Q: What does GGA-PBEsol give for C$_{2}$SiZr in #156?
A: The unit cell volume is 263.9 Å³ and the number of atoms in the cell is 20.

Task: estimate the GGA-PBE result for paraelectric lithium metatantalate.
Answer: volume of the conventional unit cell (hexagonal axes, Z = 6) 326.3 Å³